Computed values

Crystal  Symmetry  Functional  Result
LiAg$_{2}$Cl$_{6}$  P321  SevenNet-0 (machine-learned potential)  unit-cell volume (9 atoms) 216.9 Å³; volume per atom 24.10 Å³
InScAsI  P-6m2  vdW-DF-C09  unit-cell volume 247.3 Å³; number of atoms in the cell 8
Ca$_{3}$AgAl$_{3}$Ge$_{2}$  P-62m  r2SCAN  unit-cell volume 188.7 Å³; number of formula units Z 1; volume per atom 20.97 Å³
Ti4Au4AlIn3  Imm2  SevenNet-0 (machine-learned potential)  unit-cell volume 432.3 Å³; number of formula units Z 2; volume per atom 18.01 Å³
B2 PtTi  Pm-3m  EAM (force field)  unit-cell volume 33.33 Å³; number of atoms in the cell 2; volume per atom 16.67 Å³
ZnSc2CrO6  C2/c  r2SCAN+U  unit-cell volume 1334 Å³; number of atoms in the cell 120; volume per atom 11.12 Å³
Sr$_{2}$HfZrO$_{6}$  Pmm2  PBEsol  unit-cell volume (10 atoms) 139.8 Å³
PtCoNi$_{2}$  R3m  EAM (force field)  unit-cell volume (hexagonal axes) 142.9 Å³; number of formula units Z 3
Ta2Ni3Be  P63/mmc  r2SCAN  unit-cell volume (Z = 2) 147.0 Å³; volume per atom 12.25 Å³
Be$_{2}$SnGeP$_{2}$As$_{2}$  C2  r2SCAN  unit-cell volume 317.0 Å³; number of formula units Z 2
anti-NiAs-type NbN  -  PET-OMAD-S (machine-learned potential)  unit-cell volume (4 atoms) 41.80 Å³; volume per atom 10.45 Å³
CoAsS$_{3}$  Pnma  r2SCAN+rVV10  unit-cell volume 346.8 Å³; number of formula units Z 4; volume per atom 17.34 Å³